r2SCAN meta-GGA gives In2V2O7 [Fd-3m] an E_form of -2.20 eV atom⁻¹. HSE06 hybrid DFT gives ZrMoN [Pmn21] an E_form of -0.80 eV atom⁻¹. MS1 predicts that Sc3PS2 [Immm] has an E_form of -1.87 eV atom⁻¹. r2SCAN meta-GGA gives Rh6Sn4B [P63/mmc] an E_form of -0.51 eV atom⁻¹.